CoAl3O6 (space group R3, #146) by HSE06 => unit-cell volume (hexagonal axes) 253.5 Å³, number of formula units Z 3
copper indium ditelluride (space group I-42d, #122) by r²SCAN => unit-cell volume (Z = 4) 484.5 Å³
Li2FeNiH6 (space group Fm-3m) by r²SCAN => unit-cell volume (40 atoms) 276.0 Å³, volume per atom 6.900 Å³
Na2SrGeS4 (space group R3c, #161) by PBE+D3 => unit-cell volume (hexagonal axes) 3256 Å³, number of atoms in the cell 144, volume per atom 22.61 Å³
Mg5Pd6Si (space group Cmmm, #65) by r²SCAN => unit-cell volume 367.0 Å³, number of atoms in the cell 24
Pr3Au5In (space group Amm2, #38) by r²SCAN => unit-cell volume (18 atoms) 427.5 Å³, volume per atom 23.75 Å³
Mo6Cr7 (space group R-3m, #166) by PBEsol => unit-cell volume (hexagonal axes) 516.3 Å³, number of atoms in the cell 39
copper(I) perrhenate (space group C2, #5) by r²SCAN => unit-cell volume 858.6 Å³, number of atoms in the cell 36
SnGeSb2Te5 (space group P1, #1) by SevenNet-l3i5 (machine-learned potential) => unit-cell volume 303.8 Å³, number of atoms in the cell 9
Ca3Cu6(PO4)8 (space group P1) by r²SCAN => unit-cell volume 631.1 Å³, number of atoms in the cell 49
NpAu2Ge2 (space group Fmmm) by MACE-MPA-0 (machine-learned potential) (remark: not the ground state) => unit-cell volume (20 atoms) 406.3 Å³
Ba2AcN2Cl (space group P-3m1) by r2SCAN+rVV10 => unit-cell volume (6 atoms) 149.2 Å³, volume per atom 24.86 Å³